Simulation summary

According to r2SCAN, quasi-harmonic to first order, at constant pressure, with the electrons' part, if any, RhLaSi₃ (space group I4mm) has a heat capacity at constant pressure at 300 K (r2SCAN) of 115.5 J/(mol K).
According to r2SCAN, quasi-harmonic to first order, at constant pressure, with the electrons' part, if any, Na2Sr2PbO5 (space group C2) has a heat capacity at constant pressure at 300 K (r2SCAN) of 220 J/(mol K).